DFT results

MoI₂ (Cmce) by OFR2 -> energy of formation -0.43 eV per atom [expt.: formation enthalpy -105 kJ/mol]
ZnInSn (P4/nmm) by HSE06 (remark: doubtful: it relaxed to a cell whose proportions differ from the given one's by over 8%) -> energy of formation 0.14 eV per atom
Cr₂GaC (R3m) by r²SCAN -> energy of formation -0.07 eV per atom
MgHgPb₂P₄ (I4̄) by MS2 (remark: doubtful: it includes the strain energy of another functional's geometry) -> energy of formation 0.04 eV per atom
AgCu (P4/mmm) by PBEsol -> energy of formation 0.09 eV per atom
tetragonal Mn₂NiGa by r²SCAN -> energy of formation -0.26 eV per atom
KAg₂PS₄ (I4̄2m) by optPBE-vdW -> energy of formation -0.59 eV per atom
Mg₅ZnTi₄V₂N₁₂ (C2/m) by r²SCAN -> energy of formation -1.32 eV per atom